Computed values

| formula | space group | functional | result |
|---|---|---|---|
| Zr<sub>3</sub>O<sub>4</sub> | Pmm2, #25 | DFT (r2SCAN) | volume of the unit cell 169.0 Å³; number of formula units Z 2 |
| SrGeBr | R-3m, #166 | DFT (r2SCAN) | volume of the unit cell (hexagonal axes, 18 atoms) 561.7 Å³ |